First-principles data

4H-zinc sulphide by mBJ => calculated VBM–CBM gap 3.85 eV; vs lab value: band gap = 3.85 eV (4H)